We ran r²SCAN+rVV10 on C14H20CaO2 [Fdd2] and found that its calculated band gap is 4.2 eV. When monoclinic VMoNbS6 (vanadium molybdenum niobium sulfide) [Cm, No. 8] (-1% (001) biaxial strain) is calculated with r²SCAN, the calculated band gap is 0.0 eV. We ran r²SCAN+rVV10 on rhombohedral CsPrS2 (cesium praseodymium sulfide) [R-3m, No. 166] (remark: 4f levels left out) and found that its calculated band gap is 2.4 eV. We ran r²SCAN on pseudobrookite magnesium dititanate (-0.8% (010) biaxial strain) and found that its calculated band gap is 3.3 eV. Experimentally, unstrained MgTi2O5 (Cmcm) has a band gap of 3.6 eV (298 K).